crystal	symmetry	method	remark	result
monoclinic Li2 Mo1 O6 Te1	P2₁/c	GGA-PBE	-	formation energy -1.81 eV/atom
tetragonal MoO₂(100) on a rhombohedral MgPdF₆(01-12) substrate	-	r2SCAN+rVV10	this method failed a lab check: work of separation	work of separation 1.28 J/m²